Calculated properties

At the r2SCAN+rVV10 level, Rb2AgCrSe4 (Fddd) shows a volume magnetization μ0M of 0.049 T and a Fermi-level spin polarization of 100 %.

According to r2SCAN meta-GGA, ScZn17Al (R3m) has an ε2 at 0.5 eV excluding the intraband (Drude) term of 143, an ε2 at 0.75 eV excluding the intraband (Drude) term of 104, an ε2 at 1 eV excluding the intraband (Drude) term of 73, an ε2 at 1.25 eV excluding the intraband (Drude) term of 44, an ε2 at 1.5 eV excluding the intraband (Drude) term of 43 and an ε2 at 2 eV excluding the intraband (Drude) term of 37.

At the r2SCAN+rVV10 level, the 57Fe Mössbauer spectrum of Fe2PuCl8 (C2/m) shows a Fe isomer shift δ (vs. α-Fe) of 0.62 mm/s, a QS(Fe) of 1.25 mm/s, a Vzz at the Fe nucleus of 6.96 ×10²¹ V/m², an EFG asymmetry parameter η at the Fe site of 0.70 and an integrated spin magnetisation in the sphere centred on the iron site of 3.52 μ_B.

At the r2SCAN+rVV10 level, Ca3Ag2Zn2Sb4 (P-3m1) shows a second-order elastic constant C11 of 112 GPa, a second-order elastic constant C12 of 51.2 GPa, a second-order elastic constant C13 of 25.9 GPa, a second-order elastic constant C33 of 67.1 GPa, a second-order elastic constant C44 of 20.1 GPa and a second-order elastic constant C14 of -2.4 GPa.

At the r2SCAN meta-GGA level, ZnInAlS4 (I-4) shows an rms vibrational amplitude of sulfur in the c direction at 298 K of 0.104 Å and a root mean square atomic displacement (S, ⊥ c, 298 K) of 0.104 Å.

At the r2SCAN+rVV10 level, amorphous Al-Hf-O-N (cation ratio Al:Hf = 73:27, N/(N+O) = 0.17) (remark: a learned potential made the glass) shows a harmonic cV at 100 K of 0.151 kJ/(kg K), a harmonic cV at 150 K of 0.249 kJ/(kg K), a harmonic cV at 200 K of 0.336 kJ/(kg K), a harmonic cV at 250 K of 0.407 kJ/(kg K), a harmonic cV at 300 K of 0.462 kJ/(kg K) and a harmonic cV at 400 K of 0.536 kJ/(kg K).

According to r2SCAN+rVV10, PbZnIn2Br6 (R-3) has a Pb 6s orbital occupancy per atom of 2.0, a centroid of the occupied Pb 6s PDOS (E_VBM = 0) of -6.99 eV, a Pb 6p orbital occupancy per atom of 1.4, a Zn 3d orbital occupancy per atom of 10, a centroid of the occupied Zn 3d PDOS (E_VBM = 0) of -6.40 eV and an In 5s orbital occupancy per atom of 2.0.

According to r2SCAN meta-GGA, BaLaGaO4 (P21/m) (remark: elastically unstable) has a crystallographic density Dx of 5.71 g cm⁻³.